InAg<sub>8</sub>Au<sub>2</sub>Sb (C2/m) / DFT-PBEsol / lowest optical phonon at the zone centre (negative if imaginary) 51.44 cm⁻¹
oxammite (C<sub>2</sub>H<sub>10</sub>N<sub>2</sub>O<sub>5</sub>), at 4 GPa / r²SCAN+D3(BJ) / lowest optical phonon at the zone centre (negative if imaginary) 71.22 cm⁻¹